First-principles data

BaCuB2O5 [C2] / r2SCAN+D3 / spin magnetic moment μ<sub>S</sub> on the copper atom 0.67 Bohr magnetons